compound & symmetry & case & functional & remark & result \\
\hline
PdPt9Sb2 & P4/mmm & - & DFT-r2SCAN & - & interband ε$_{2}$ at 0.5 eV 57; interband ε$_{2}$ at 0.75 eV 48; interband ε$_{2}$ at 1 eV 59; interband ε$_{2}$ at 1.25 eV 62; interband ε$_{2}$ at 1.5 eV 51; interband ε$_{2}$ at 2 eV 27 \\
Ca8AgAu2 & Cm & - & DFT-r2SCAN & - & worst-axis ρ$_{0λ}$ 29.5 ×10⁻¹⁶ Ω m² \\
ordered RbEuSb$_{0.5}$As$_{0.5}$ & P4mm & - & r2SCAN+rVV10 shifted to the HSE06 gap & - & ordinary refractive index at 589 nm 2.10; n$_{c}$(589 nm) 2.35 \\
AgMn$_{3}$(BO$_{3}$)$_{4}$ & R32 & - & r2SCAN+U & - & Bader partial charge averaged over Ag sites 0.83 e; Bader partial charge averaged over Mn sites 2.02 e; Bader partial charge averaged over B sites 2.42 e; Bader partial charge averaged over O sites -1.38 e \\
tantalum molybdenum boride (TaMoB$_{3}$) & Cmcm & - & DFT-r2SCAN & - & Mo quadrupolar coupling magnitude 2.08 MHz; highest ν$_{NQR}$(Mo) 0.580 MHz \\
IrSbP & P21/c & +0.8% biaxial strain in the (001) plane & TASK & - & computed E$_{g}$ (direct) 1.310 eV \\
copper manganese oxide (CuMnO$_{3}$) & P$\bar{1}$ & 300 K & r2SCAN+U & - & a-axis κ$_{ph}$ within one 100 nm crystallite 9.4 W m-1 K-1; κ$_{L}$ along b in a single 100 nm grain 9.1 W m-1 K-1; c-axis κ$_{ph}$ within one 100 nm crystallite 8.5 W m-1 K-1 \\
lanthanum silver telluride (LaAg$_{8}$Te$_{6}$) & R$\bar{3}$ & - & r2SCAN+rVV10 & - & tellurium 5s band centre (filled states only, Fermi level at zero) -10.93 eV; number of electrons in occupied 5p states per Te atom 4.6; tellurium 5p band centre (filled states only, Fermi level at zero) -2.30 eV \\
magnesium beryllium selenide (MgBeSe$_{2}$) & I$\bar{4}$2d & point defect $\mathrm{N_{Se}}$, Δμ at the growth limit of lowest defect ΔH$_{f}$ & r2SCAN with HSE06 band edges & further charges may be stable & formation energy with the Fermi level at midgap 1.83 eV \\
BaCa5Au6 & P2/m & - & DFT-r2SCAN & - & density of states at the Fermi energy including spin-orbit interaction 0.60 per eV per atom \\
AlICl$_{6}$ & P2$_{1}$ & point defect $\mathrm{Mg_{Al}}$ & r2SCAN+rVV10 with HSE06 band edges & - & zero-phonon line for electron capture in charge state 0 1.84 eV; d$_{FC}$ (electron capture, initial charge state 0) 1.34 eV; avg. phonon energy (e⁻ capture at q = 0) 21 meV; HR factor S, lower limit (e⁻ capture, charge state 0) 63.6; classical electron capture barrier ΔE$_{b}$ (initial charge 0) 0.05 eV \\
ordered Zr$_{0.5}$Ti$_{0.5}$Nb$_{2}$ & P2/m & - & DFT-r2SCAN & - & principal EFG component V$_{zz}$ at the Zr site 7.30 ×10²¹ V/m²; η$_{Q}$(Zr) 0.64; Zr quadrupolar coupling magnitude 31.1 MHz; highest ν$_{NQR}$(Zr) 8.73 MHz; principal EFG component V$_{zz}$ at the Ti site -1.78 ×10²¹ V/m²; η$_{Q}$(Ti) 0.72 \\
lanthanum iridium aluminum silicide (La$_{3}$IrAl$_{3}$Si$_{2}$) & P$\bar{6}$2m & (10$\bar{1}$0) facet, terminated by La over Si & DFT-r2SCAN & - & work function Φ 2.57 eV \\
ordered Ta$_{1.5}$Nb$_{0.5}$O$_{3}$ & P$\bar{1}$ & uniaxially strained by +1.2% along [100] & DFT-HSE06 & - & computed E$_{g}$ 0.90 eV \\
GdPoCl & P4/nmm & 155Gd Mössbauer spectrum & r2SCAN+rVV10 & - & Gd isomer shift relative to the SmPd$_{3}$ source 0.66 mm/s; Mössbauer quadrupole coupling of gadolinium -0.75 mm/s; principal EFG component V$_{zz}$ at the Gd site -1.69 ×10²¹ V/m²; η$_{Q}$(Gd) 0.02 \\
Mg-Ta-Pt compound MgTaPt$_{6}$ & Cmmm & - & DFT-r2SCAN & - & mean Mg–neighbor distance (12 nearest neighbors) 2.802 Å \\